Simulation summary

| compound | symmetry | system | method | result |
|---|---|---|---|---|
| NiPd5Hg4 | P4/m | - | r2SCAN | theoretical energy band gap 0.00 eV |
| rhombohedral K2Pb(OH)6 | R-3 | (11-20) face, terminated by half a layer of H, with O, half a layer of H and O beneath | r2SCAN | position of filled surface states above the valence band edge 0.12 eV; mean in-plane tensile surface stress 0.0 N/m |
| hexagonal Y3IrGa3Si2 | P-62m | - | r2SCAN | EFG tensor eigenvalue V_zz for Si -4.06 ×10²¹ V/m²; η_Q(Si) 0.00 |
| orthorhombic TiAl2 | Cmmm | under biaxial strain of -3% in the (100) plane, other dimensions fixed | EAM (force field) | ΔE vs. the undeformed cell 29.81 meV atom⁻¹; mean in-plane stress (negative in compression) -10.40 GPa |
| rhombohedral LaAlO3(01-12) with a CdO(100) overlayer | - | - | r2SCAN+rVV10 | minimum atom–atom distance between film and substrate 2.13 Å |
| monoclinic FeBSi | C2/m | - | PBEsol+DMFT | maximum PM-phase persistent d-shell moment 0.484 μB; largest instantaneous d-electron local moment 1.690 μB; mass enhancement m*/m 1.967 |
| CaS3 | Aea2 | -0.75% biaxial strain in the (001) plane | r2SCAN+D3(BJ)-ATM | V/N 21.7 Å^3/atom |
| K2NiF4-type Sr2VO4 | - | (100) face, thickness t = 9.4 Å | vdW-DF | work function Φ 2.26 eV |
| orthorhombic Y2ScCu | Imm2 | - | r2SCAN | ΔE_f -0.06 eV per atom |
| orthorhombic Ca2Ga3Ge | Pmm2 | - | r2SCAN | L* 76; CIE a* -9; b* value 2; colour coordinate C* (CIELAB) 9 |
| trigonal ScNi2P2 | P-3m1 | neutral native phosphorus interstitial, 30-atom supercell | HSE06 | density of states N(E) averaged over approximately E_F ± 0.4 eV 0.444 states/eV per atom |
| orthorhombic HfSn3O8 | Pmmm | - | HSE06 | theoretical energy band gap 3.43 eV |
| tetragonal Y3Ru2In | P4/mmm | (110) plane strained biaxially by +2% | r2SCAN | lowest ω_opt(Γ) (< 0 if imaginary) 58.67 cm-1 |
| orthorhombic Na2SbF5 | P212121 | - | r2SCAN | total (electronic + ionic) dielectric constant 6.3 |
| L12 PuAl3 | - | neutral plutonium vacancy defect, 32-atom supercell | r2SCAN | density of states N(E) averaged over approximately E_F ± 0.4 eV 0.791 states/eV per atom; degree of spin polarisation around E_F -5.39 %; total spin moment m_s of the cell 2.77 μB; maximum atom-resolved spin moment 5.382 μB |
| F-43m BeS(110) on P41212 SiO2(100) | - | - | r2SCAN+rVV10 | minimum atom–atom distance between film and substrate 1.49 Å |